Q: What does r²SCAN+rVV10 give for orthorhombic LiH2At (space group Cmcm)?
A: The energy above the ground-state hull is 18 meV/atom, the density ρ is 4.31 g/cm3 and the formation energy with SOC is -0.497 eV/atom.

Q: What does r²SCAN+rVV10 give for monoclinic thallium lanthanum holmium telluride (Tl3La2HoTe6) (space group C2/m) (remark: 4f levels left out)?
A: The energy above the ground-state hull is 5 meV/atom, the density ρ is 6.98 g/cm3 and the formation energy with SOC is -1.248 eV/atom.

Task: estimate the r²SCAN+U result for rhombohedral zinc nickel tungsten oxide (ZnNi2WO6) (space group R3).
Answer: energy above the ground-state hull 50 meV/atom and density ρ 7.27 g/cm3

Q: What does r²SCAN+rVV10 give for orthorhombic C6H6O6U (space group Pnnm)?
A: The energy above the ground-state hull is 230 meV/atom, the crystal binding energy relative to isolated atoms is 5.37 eV/atom, the density ρ is 3.23 g/cm3 and the formation energy with SOC is -0.982 eV/atom.